Simulation summary

Calculations on Pd5 Ru1 (space group P-62m, no. 189) (-1.5% uniaxial strain along [11-20]) with DFT-LDA yield a calculated bandgap energy of 0.00 eV.

With r2SCAN+SOC, we obtain for C6 Nb5 Ta2 Ti1 (space group Amm2, no. 38) a calculated bandgap energy of 0.00 eV.

With G0W0 with spin-orbit coupling, we obtain for Ga3 N5 Sr3 (space group P-1, no. 2) a calculated bandgap energy of 2.76 eV.

Calculations on Al1 Cu2 Zn1 (space group P4/mmm, no. 123) with r2SCAN meta-GGA yield a calculated bandgap energy of 0.00 eV.